r2SCAN predicts that BeTa3ScC4 [P3m1, no. 156] has a total spin moment of 0.00 μB/formula unit. r2SCAN predicts that LiTmCu2O4 [P-1] (remark: 4f moments left out) has a net magnetic moment of 0.00 μB per formula unit. r2SCAN gives Ni2Zr2Sc [R-3, no. 148] a net moment per formula unit of 0.00 μB. MGGAC predicts that anti-ThCr2Si2-type BiEr2O2 [I4/mmm, no. 139] (remark: other calculations of this phase find no net moment) has a net magnetic moment of 5.92 μB per formula unit. r2SCAN gives Al2Ti6N [P-3m1, no. 164] a magnetic moment of 0.00 μB/formula unit. r2SCAN+U predicts that thortveitite-type V2Zn2O7 has a total spin moment of 0.00 μB/formula unit. r2SCAN+rVV10 gives Al8BC5 [Cm, no. 8] a magnetic moment of 0.00 μB/formula unit. r2SCAN+rVV10 gives Cs2S8O25 [P1, no. 1] a net magnetic moment of 0.00 μB/formula unit.